Calculated properties

NbRuRhGa in F-43m, No. 216 was studied in r2SCAN meta-GGA, where its unit cell volume (Z = 4) equals 236.1 Å³.

Within r2SCAN meta-GGA, sodium biselenate in I-4, No. 82 is found to have a unit cell volume of 165.0 Å³ and a number of atoms in the cell of 14.

Within r²SCAN+rVV10, Ti3Pt3GeSi2 in P-62m is found to have a unit cell volume of 135.8 Å³ and a number of formula units Z of 1.

Within r²SCAN+D3(BJ)-ATM, NaP3 in I4/mcm, No. 140 is found to have a unit cell volume of 396.4 Å³ and a number of formula units Z of 4.

Within HSE06 hybrid DFT, Mg3IrO6 in Ia-3, No. 206 is found to have a unit cell volume of 850.4 Å³ and a number of atoms in the cell of 80.

SrMnAs2 in P4/nmm, No. 129 was studied in r2SCAN meta-GGA, where its unit cell volume (Z = 2) equals 185.4 Å³.

InGa3N3As in Amm2, No. 38 was studied in DFT (PBE), where its unit cell volume equals 247.0 Å³ and its number of atoms in the cell equals 16.

Within r²SCAN+U, RbMnNpBr6 in P-31c, No. 163 is found to have a unit cell volume (18 atoms) of 692.1 Å³.

TaTi5Fe2 in P-4m2, No. 115 was studied in EAM (force field), where its unit cell volume equals 130.5 Å³ and its number of atoms in the cell equals 8.

RaSb2O6 in P-31m, No. 162 was studied in PET-MAD-S 1.6 (machine-learned potential), where its unit cell volume (9 atoms) equals 148.1 Å³ and its volume per atom equals 16.45 Å³.

Within DFT (PBEsol), Pb3Sn2HgTe6 in C2/m, No. 12 is found to have a unit cell volume (24 atoms) of 755.9 Å³ and a volume per atom of 31.50 Å³.

Within r2SCAN meta-GGA, UCuP2 in I4/mmm, No. 139 is found to have a unit cell volume (16 atoms) of 272.5 Å³.